Compound, Symmetry, Case, Theory, Relative weight of the Wigner coherence term in κ_lat at 300 K (BTE with an ML interatomic potential) [%], "Proportion of heat-carrying phonon scattering due to 4-phonon interactions at 300 K (Peierls-Boltzmann equation, machine-learning force field) [%]", Cutoff MFP giving half of the total lattice thermal conductivity at 300 K by the BTE with a machine-learned force field [nm], "κ_lat (a axis, 300 K, MLIP-BTE) [W/(m·K)]", Phononic thermal conductivity κph parallel to the crystallographic b axis at 300 K from the BTE with a machine learning potential (MLP) [W/(m·K)], c-axis lattice thermal conductivity at 300 K from the Boltzmann transport equation with a machine-learned potential [W/(m·K)]
ZnGa3ZrN5, No. 160, temperature: 300, "Boltzmann equation in PET-MAD, on a structure that the potential relaxed and DFT didn't", 0.79, 10.5, 47.5, 27.62, 27.62, 16.31
ZrW2N4, P212121, temperature: 300, "Boltzmann equation in PET-MAD, on a structure that the potential relaxed and DFT didn't", 0.44, 2.1, 119.2, 52.11, 49.49, 24.96
ordered Mg0.5Zn0.5O, No. 115, "temperature: 300, grain: 20", "Boltzmann equation in PET-MAD, on a structure that the potential relaxed and DFT didn't", 0.34, 5.9, 73.1, 43.64, 43.64, 31.29